| Crystal | Symmetry | Method | Result |
|---|---|---|---|
| V3Ga4 | P4/nmm | DFT-r2SCAN | distance between nearest gallium atoms 2.57 Å; distance between nearest vanadium atoms 2.59 Å; V–Ga nearest-neighbor distance 2.62 Å |
| Ca2NiRh4Sb3 | P-4m2 | DFT-r2SCAN | Ni–Rh nearest-neighbor distance 2.54 Å; Rh–Sb nearest-neighbor distance 2.54 Å; Ca–Rh nearest-neighbor distance 3.26 Å |
| Nb-Ni-Zn compound Nb₂Ni₉Zn | No. 123 | DFT-r2SCAN | Nb–Ni nearest-neighbor distance 2.50 Å; distance between nearest nickel atoms 2.52 Å; Ni–Zn nearest-neighbor distance 2.52 Å |
| titanium niobium nickel silicide (TiNbNi₂Si₄) | No. 99 | DFT-r2SCAN | Ni–Si nearest-neighbor distance 2.29 Å; distance between nearest silicon atoms 2.52 Å; Ti–Si nearest-neighbor distance 2.64 Å; Nb–Si nearest-neighbor distance 2.67 Å |
| Zr-Rh-Zn compound Zr₃Rh₃Zn₂ | No. 193 | DFT-r2SCAN | distance between nearest zinc atoms 2.63 Å; Zr–Rh nearest-neighbor distance 2.69 Å |
| NaGeAsO₅ | No. 15 | DFT-r2SCAN | Ge–O nearest-neighbor distance 1.75 Å; As–O nearest-neighbor distance 1.81 Å; Na–O nearest-neighbor distance 2.26 Å |
| Y-Cu-Al compound Y₂Cu₂Al | No. 127 | DFT-r2SCAN | distance between nearest copper atoms 2.51 Å; Y–Cu nearest-neighbor distance 2.81 Å; Cu–Al nearest-neighbor distance 2.90 Å |
| Au-Cu-Al compound Au₂CuAl | No. 119 | DFT-r2SCAN | Au–Al nearest-neighbor distance 2.70 Å; Au–Cu nearest-neighbor distance 2.70 Å |
| Fe-Pd-Au compound FePd₄Au₅ | No. 12 | DFT-r2SCAN | Fe–Pd nearest-neighbor distance 2.70 Å; Pd–Au nearest-neighbor distance 2.74 Å; distance between nearest gold atoms 2.83 Å |
| barium rhodium gold arsenide (Ba₂RhAuAs₂) | No. 187 | r²SCAN+rVV10 | Au–As nearest-neighbor distance 2.52 Å; Rh–As nearest-neighbor distance 2.52 Å; Ba–Rh nearest-neighbor distance 3.41 Å |
| RhPd3Sb2 | C2/m | DFT-r2SCAN | Pd–Sb nearest-neighbor distance 2.65 Å; Rh–Sb nearest-neighbor distance 2.68 Å |
| SbN₂Se₂ | No. 12 | r²SCAN+rVV10 | distance between nearest nitrogen atoms 1.09 Å; Sb–Se nearest-neighbor distance 2.77 Å |
| yttrium fluoride (YF₃) | No. 185 | DFT-r2SCAN | Y–F nearest-neighbor distance 2.25 Å |
| BaSr3Mg8 | P3m1 | DFT-r2SCAN | distance between nearest magnesium atoms 3.19 Å; Sr–Mg nearest-neighbor distance 3.72 Å; Ba–Mg nearest-neighbor distance 3.78 Å |
| thulium bismuth chloride (TmBiCl₆) | No. 5 | r²SCAN+rVV10 | Tm–Cl nearest-neighbor distance 2.60 Å; Bi–Cl nearest-neighbor distance 2.72 Å |
| K₃Mg₂AsO₆ | No. 12 | DFT-r2SCAN | As–O nearest-neighbor distance 1.89 Å; Mg–O nearest-neighbor distance 2.13 Å; K–O nearest-neighbor distance 2.60 Å |